First-principles data

Task: estimate the r2SCAN meta-GGA result for ordered In0.5Al0.5N in P3m1 (-0.8% uniaxial strain parallel to [1-100]).
Answer: lowest optical phonon at the zone centre (negative if imaginary) 149.9 cm⁻¹, mean lattice thermal conductivity at 300 K 93.06 W/(m K), lattice thermal conductivity across the c axis at 300 K 102.2 W/(m K), lattice thermal conductivity along the c axis at 300 K 74.69 W/(m K) and mean lattice thermal conductivity at 300 K with a single isotope of each element 94.07 W/(m K)

Q: What does r2SCAN meta-GGA give for Ti2PtPdGa2 in P-6m2 (at 4 gigapascals)?
A: The lowest optical phonon at the zone centre (negative if imaginary) is 85.45 cm⁻¹.

Q: What does GGA-PBEsol give for Au2HgSnSSe3 in Cm (in the Ag2HgSnSSe3 lattice)?
A: The lowest optical phonon at the zone centre (negative if imaginary) is -29.02 cm⁻¹.

Q: What does DFT-LDA give for NiCo3 in Pm-3m?
A: The lowest optical phonon at the zone centre (negative if imaginary) is 191.2 cm⁻¹.

Q: What does r2SCAN meta-GGA give for GaGe2Sb in I-42d?
A: The lowest optical phonon at the zone centre (negative if imaginary) is 64.73 cm⁻¹.

Task: estimate the HSE06 hybrid DFT result for lithium niobite (LiNbO2) (-1% (10-10) biaxial strain).
Answer: lowest optical phonon at the zone centre (negative if imaginary) 72.45 cm⁻¹

Q: What does PET-MAD-S 1.6+D3(BJ) (machine-learned potential) give for ordered Na0.5Cs0.5BaCl3 in R3?
A: The lowest optical phonon at the zone centre (negative if imaginary) is 45.43 cm⁻¹.

Q: What does HSE06 hybrid DFT give for dipotassium tetrachlorozincate (K2ZnCl4) in I4/mmm (in the Rb2ZnCl4 lattice)?
A: The lowest optical phonon at the zone centre (negative if imaginary) is 40.01 cm⁻¹.

Task: estimate the SevenNet-l3i5 (machine-learned potential) result for YLuZr in P3m1.
Answer: lowest optical phonon at the zone centre (negative if imaginary) 51.17 cm⁻¹

Q: What does GGA-PBEsol give for MgFeF6 in R-3?
A: The lowest optical phonon at the zone centre (negative if imaginary) is -172.4 cm⁻¹.

Task: estimate the DFT-LDA result for Na2TeI6 in P-31m.
Answer: lowest optical phonon at the zone centre (negative if imaginary) 13.59 cm⁻¹

Task: estimate the GGA-PBEsol result for RhNiAl2 in Fm-3m.
Answer: lowest optical phonon at the zone centre (negative if imaginary) 168.6 cm⁻¹

Task: estimate the GGA-PBEsol result for TaPt in Pmma (-2% uniaxial strain parallel to [001]).
Answer: lowest optical phonon at the zone centre (negative if imaginary) 68.16 cm⁻¹

Q: What does GGA-PBEsol give for TiNbMoAl5 in P4/mmm?
A: The lowest optical phonon at the zone centre (negative if imaginary) is 135.0 cm⁻¹.

Task: estimate the PBE0 result for K2CdCl2Br2 in I4/mmm.
Answer: lowest optical phonon at the zone centre (negative if imaginary) 30.27 cm⁻¹

Q: What does r2SCAN meta-GGA give for Ga5N2P2As in Imm2?
A: The lowest optical phonon at the zone centre (negative if imaginary) is 73.65 cm⁻¹.